Computed values

r2SCAN meta-GGA run on hexagonal Ta2Cr3Cu (P6_3/mmc, hexagonal) finished: Ta 5d partial density of states at the Fermi level per eV per Ta atom = 0.86, Cr 3d partial density of states at the Fermi level per eV per Cr atom = 0.95, Cu 3d partial density of states at the Fermi level per eV per Cu atom = 0.29
r2SCAN+rVV10 run on tetragonal Ga2BiSb (I-42d, tetragonal) finished: B_0 = 50 GPa
r2SCAN meta-GGA run on CuZnP (R3m) finished: Cu 3d partial density of states at the Fermi level per eV per Cu atom = 0.036, Zn 3d partial density of states at the Fermi level per eV per Zn atom = 0.003, P 3p partial density of states at the Fermi level per eV per P atom = 0.097
r2SCAN+rVV10 shifted to the HSE06 gap run on orthorhombic ordered Ba0.75Sr0.25S (Cmmm, orthorhombic) finished: long-wavelength refractive index = 2.10, high-frequency relative permittivity = 4.40, refractive index at a wavelength of 589 nm = 2.19, optical anisotropy Δn in the long-wavelength limit = 0.001, refractive-index anisotropy at 589 nm = 0.002, Abbe number = 15
r2SCAN+rVV10 with HSE06 band edges run on alpha-NaFeO2-type KBiS2, K antisite on the Bi site (KBi) (remark: further charges may be stable) finished: ZPL position for electron capture by a center of charge -1 = 1.91 eV
r2SCAN meta-GGA run on rhombohedral Bi6NbO12 (R-3, rhombohedral) finished: ρλ product along the least favorable axis = 76.3 ×10⁻¹⁶ Ω m²
r2SCAN+U run on monoclinic CoTi2O2(PO4)2 (P2_1/c, monoclinic) finished: magnetic moment = 0.20 μB per atom
r2SCAN meta-GGA run on tetragonal Rh2PdPt (P4mm, tetragonal) finished: imaginary part of the dielectric constant due to interband transitions at 3 eV = 12, imaginary part of the dielectric constant due to interband transitions at 5 eV = 4.0
r2SCAN and r2SCAN+rVV10 run on monoclinic Ge4SiS6 (Cc, monoclinic) (remark: signs depend on the cell's orientation) finished: r33 = 1.70 pm/V, r42 = -1.69 pm/V, r21 = 1.60 pm/V, r51 = -1.44 pm/V, r53 = -1.19 pm/V, r31 = -0.91 pm/V
r2SCAN meta-GGA run on CuSe2 (Pa-3) finished: ρ = 6.38 g/cm³, signed distance to the hull of all other phases (positive above) = 9 meV atom⁻¹, crystal binding energy relative to isolated atoms = 3.11 eV/atom, N(E_F) = 0.57 per eV per atom
r2SCAN+D4 run on monoclinic ordered In0.25Al0.5Ga0.25As0.5Sb0.5 (Pm, monoclinic), biaxial ε_∥ = +0.75%, (010) plane finished: calculated band gap E_g = 0.34 eV
r2SCAN meta-GGA run on cubic LaHg2Cd (Fm-3m, cubic) finished: imaginary part of the dielectric constant due to interband transitions at 3 eV = 13, imaginary part of the dielectric constant due to interband transitions at 5 eV = 4.7